First-principles data

SrTeS3 (space group Pna21); r2SCAN+rVV10 and r2SCAN; electron Fröhlich parameter αe: 1.35; electron polaron binding energy: 38 meV; electron effective mass including polaronic renormalisation: 0.63 mₑ; Fröhlich electron-phonon coupling parameter for holes: 1.19; E_bind of the hole polaron: 34 meV; h⁺ polaron eff. mass: 0.55 mₑ
tetragonal UOs₂Si₂ (space group I4/mmm); DFT-r2SCAN; real permittivity ε′ at 633 nm: 5.6; ε2 at 633 nm: 18